Computed values

r²SCAN gives MgCa4F10 (space group I4/m, #87) a magnitude of CQ(Mg) of 0.027 MHz and a highest ν_NQR(Mg) of 0.008 MHz.